Simulation summary

Ga5AlN5P in No. 156
functional: MACE-MPA-0 (machine-learned potential)
unit-cell volume (Z = 1): 152.3 Å³